Q: What does r2SCAN give for monoclinic nickel diphosphide in C2/c (evaluated at temperature T = 600 K)?
A: The phonon frequency below which 50% of the heat is carried for a grain size of 100 nm is 137 cm-1 and the phonon frequency below which 90% of the heat is carried for a grain size of 100 nm is 232 cm-1.

Q: What does r²SCAN+rVV10 give for Sc2Te3 in Immm (at 300 K)?
A: The phonon frequency below which 50% of the heat is carried for a grain size of 100 nm is 66 cm-1 and the phonon frequency below which 90% of the heat is carried for a grain size of 100 nm is 132 cm-1.

Task: estimate the r2SCAN result for Ca3Ta2O8 in I41/a (evaluated at temperature T = 600 K).
Answer: phonon frequency below which 50% of the heat is carried for a grain size of 100 nm 52 cm-1 and phonon frequency below which 90% of the heat is carried for a grain size of 100 nm 318 cm-1

Q: What does r2SCAN give for Dy2TiO5 in Pnma (evaluated at temperature T = 600 K)?
A: The phonon frequency below which 50% of the heat is carried for a grain size of 100 nm is 65 cm-1 and the phonon frequency below which 90% of the heat is carried for a grain size of 100 nm is 325 cm-1.

Q: What does r2SCAN give for zinc selenite in Pnma (evaluated at temperature T = 300 K)?
A: The phonon frequency below which 50% of the heat is carried for a grain size of 100 nm is 76 cm-1 and the phonon frequency below which 90% of the heat is carried for a grain size of 100 nm is 332 cm-1.

Q: What does r²SCAN+rVV10 give for Sr5Si2P6 in Pbam (evaluated at temperature T = 600 K)?
A: The phonon frequency below which 50% of the heat is carried for a grain size of 100 nm is 68 cm-1 and the phonon frequency below which 90% of the heat is carried for a grain size of 100 nm is 203 cm-1.

Task: estimate the r²SCAN+rVV10 result for CsTbS2 in R-3m (at 300 K).
Answer: phonon frequency below which 50% of the heat is carried for a grain size of 100 nm 59 cm-1 and phonon frequency below which 90% of the heat is carried for a grain size of 100 nm 116 cm-1

Q: What does r²SCAN+U give for CaZnNiF6 in P42nm (at 300 K)?
A: The phonon frequency below which 50% of the heat is carried for a grain size of 100 nm is 80 cm-1 and the phonon frequency below which 90% of the heat is carried for a grain size of 100 nm is 209 cm-1.

Q: What does r²SCAN+U give for Co2B2O5 in P-1 (at 300 K)?
A: The phonon frequency below which 50% of the heat is carried for a grain size of 100 nm is 87 cm-1 and the phonon frequency below which 90% of the heat is carried for a grain size of 100 nm is 207 cm-1.

Q: What does r²SCAN+rVV10 give for tin sesquiselenide in Cc (evaluated at temperature T = 300 K)?
A: The phonon frequency below which 50% of the heat is carried for a grain size of 100 nm is 27 cm-1 and the phonon frequency below which 90% of the heat is carried for a grain size of 100 nm is 83 cm-1.

Task: estimate the r2SCAN result for VFeRuAl in F-43m (evaluated at temperature T = 300 K).
Answer: phonon frequency below which 50% of the heat is carried for a grain size of 100 nm 159 cm-1 and phonon frequency below which 90% of the heat is carried for a grain size of 100 nm 287 cm-1

Q: What does r2SCAN give for Ba3InRhO6 in R-3c (evaluated at temperature T = 600 K)?
A: The phonon frequency below which 50% of the heat is carried for a grain size of 100 nm is 72 cm-1 and the phonon frequency below which 90% of the heat is carried for a grain size of 100 nm is 203 cm-1.

Q: What does r²SCAN+U give for HoVO3 in Pnma (at 300 K)?
A: The phonon frequency below which 50% of the heat is carried for a grain size of 100 nm is 78 cm-1 and the phonon frequency below which 90% of the heat is carried for a grain size of 100 nm is 314 cm-1.

Q: What does r2SCAN give for RhAsS in Pca21 (at 300 K)?
A: The phonon frequency below which 50% of the heat is carried for a grain size of 100 nm is 107 cm-1 and the phonon frequency below which 90% of the heat is carried for a grain size of 100 nm is 190 cm-1.

Q: What does r2SCAN give for LiGeBO4 in I-4 (evaluated at temperature T = 600 K)?
A: The phonon frequency below which 50% of the heat is carried for a grain size of 100 nm is 111 cm-1 and the phonon frequency below which 90% of the heat is carried for a grain size of 100 nm is 253 cm-1.

Task: estimate the r2SCAN result for NaGeSbO5 in C2/c (evaluated at temperature T = 300 K).
Answer: phonon frequency below which 50% of the heat is carried for a grain size of 100 nm 97 cm-1 and phonon frequency below which 90% of the heat is carried for a grain size of 100 nm 313 cm-1

Q: What does r²SCAN+U give for BiCrSbO6 in P42nm (evaluated at temperature T = 300 K)?
A: The phonon frequency below which 50% of the heat is carried for a grain size of 100 nm is 81 cm-1 and the phonon frequency below which 90% of the heat is carried for a grain size of 100 nm is 221 cm-1.

Q: What does r²SCAN+rVV10 give for Si2Se in Cmcm (evaluated at temperature T = 600 K)?
A: The phonon frequency below which 50% of the heat is carried for a grain size of 100 nm is 108 cm-1 and the phonon frequency below which 90% of the heat is carried for a grain size of 100 nm is 235 cm-1.

Task: estimate the r²SCAN+U result for K3Ca2UO6 in C2/m (evaluated at temperature T = 600 K).
Answer: phonon frequency below which 50% of the heat is carried for a grain size of 100 nm 71 cm-1 and phonon frequency below which 90% of the heat is carried for a grain size of 100 nm 408 cm-1

Q: What does r²SCAN+rVV10 give for Y2TeSe2 in Immm (evaluated at temperature T = 300 K)?
A: The phonon frequency below which 50% of the heat is carried for a grain size of 100 nm is 74 cm-1 and the phonon frequency below which 90% of the heat is carried for a grain size of 100 nm is 164 cm-1.

Task: estimate the r²SCAN+rVV10 result for Ca3BiN in P63/mmc (at 600 K).
Answer: phonon frequency below which 50% of the heat is carried for a grain size of 100 nm 84 cm-1 and phonon frequency below which 90% of the heat is carried for a grain size of 100 nm 299 cm-1

Q: What does r2SCAN give for CaCuMg30O32 in P4/mmm (at 300 K)?
A: The phonon frequency below which 50% of the heat is carried for a grain size of 100 nm is 147 cm-1 and the phonon frequency below which 90% of the heat is carried for a grain size of 100 nm is 367 cm-1.

Q: What does r2SCAN give for Ca2AlTiSi2O9F in P1 (at 300 K)?
A: The phonon frequency below which 50% of the heat is carried for a grain size of 100 nm is 134 cm-1 and the phonon frequency below which 90% of the heat is carried for a grain size of 100 nm is 363 cm-1.

Q: What does r2SCAN give for MgSi(BO3)2 in R-3 (at 300 K)?
A: The phonon frequency below which 50% of the heat is carried for a grain size of 100 nm is 188 cm-1 and the phonon frequency below which 90% of the heat is carried for a grain size of 100 nm is 385 cm-1.